DFT results

r2SCAN with HSE06 band edges gives Li on Cd's site in BeCdSi2P4 in I-4 (in the growth that favours it most) a formation energy with Fermi level at valence band top (charge +1) of 1.89 eV, a formation energy with Fermi level at valence band top (charge 0) of 1.33 eV and a formation energy with Fermi level at valence band top (charge -1) of 1.38 eV.

r2SCAN with HSE06 band edges predicts that an Al monovacancy in aluminum titanium oxide (Al4TiO8) in C2/m (Wyckoff position 4i (0.46, 0, 0.29), at the chemical potential limit that most favours the defect) has a formation energy with Fermi level at valence band top (charge +3) of 2.51 eV, a formation energy with Fermi level at valence band top (charge -2) of 7.79 eV and a formation energy with Fermi level at valence band top (charge -3) of 9.86 eV.

r2SCAN with HSE06 band edges predicts that a Si-on-Ga antisite in Ga4SiO8 in C2/m (Wyckoff position 4i (0.46, 0, 0.28), at the chemical potential limit that most favours the defect) has a formation energy with Fermi level at valence band top (charge +1) of -3.09 eV and a formation energy with Fermi level at valence band top (charge 0) of 1.46 eV.

r2SCAN+rVV10 with HSE06 band edges gives P on the Se site in δ-GaSe (Wyckoff 2b, x = 1/3, y = 2/3, z = 0.61, at the chemical potential limit most favourable to the defect) a formation energy with Fermi level at valence band top (charge 0) of 1.46 eV and a formation energy with Fermi level at valence band top (charge -1) of 1.55 eV.

r2SCAN with HSE06 band edges predicts that the Ti interstitial in zinc-blende ZnSe in F-43m (under the most favorable growth conditions for the defect) (remark: further charges may be stable) has a formation energy with Fermi level at valence band top (charge +2) of -0.31 eV and a formation energy with Fermi level at valence band top (charge +1) of 1.10 eV.

r2SCAN with HSE06 band edges predicts that the H interstitial in Li2B6O9F2 in Cc (under the most favorable growth conditions for the defect) has a formation energy with Fermi level at valence band top (charge +1) of -2.21 eV and a formation energy with Fermi level at valence band top (charge -1) of 6.56 eV.

r2SCAN with HSE06 band edges predicts that Co on the Ti site in lead zirconium titanium oxide (Pb2ZrTiO6) in R3m (under the most favorable growth conditions for the defect) (remark: further charges may be stable) has a formation energy with Fermi level at valence band top (charge +1) of 0.94 eV, a formation energy with Fermi level at valence band top (charge 0) of 1.47 eV, a formation energy with Fermi level at valence band top (charge -1) of 2.35 eV and a formation energy with Fermi level at valence band top (charge -2) of 4.33 eV.

r2SCAN with HSE06 band edges gives Sb on the Ge site in SrCu2GeS4 in P3_221 (under the most favorable growth conditions for the defect) a formation energy with Fermi level at valence band top (charge +1) of 0.38 eV, a formation energy with Fermi level at valence band top (charge 0) of 1.55 eV and a formation energy with Fermi level at valence band top (charge -1) of 2.91 eV.

r2SCAN with HSE06 band edges predicts that the Ru interstitial in zinc-blende SiC (under the most favorable growth conditions for the defect) (remark: further charges may be stable) has a formation energy with Fermi level at valence band top (charge +2) of 4.96 eV and a formation energy with Fermi level at valence band top (charge +1) of 6.95 eV.

r2SCAN+rVV10 with HSE06 band edges predicts that N on P's site in orthorhombic SiP2 in Pbam (site 4h at 0.04 0.88 0.5, in the growth that favours it most) has a formation energy with Fermi level at valence band top (charge 0) of 1.14 eV.

r2SCAN with HSE06 band edges predicts that Er on Li's site in Li3NbO4 in I-43m (in the growth that favours it most) (remark: further charges may be stable) has a formation energy with Fermi level at valence band top (charge +2) of -6.56 eV, a formation energy with Fermi level at valence band top (charge +1) of -2.30 eV and a formation energy with Fermi level at valence band top (charge 0) of 2.26 eV.

r2SCAN+rVV10 with HSE06 band edges gives a Te-on-Cd antisite in magnesium cadmium telluride (MgCdTe2) in Cm (Wyckoff site 2a, (x, y, z) = (0.75, 0, 0.25), atomic chemical potentials minimizing the defect formation energy) a formation energy with Fermi level at valence band top (charge +2) of 0.76 eV, a formation energy with Fermi level at valence band top (charge +1) of 1.04 eV, a formation energy with Fermi level at valence band top (charge 0) of 1.75 eV, a formation energy with Fermi level at valence band top (charge -1) of 3.34 eV and a formation energy with Fermi level at valence band top (charge -2) of 4.98 eV.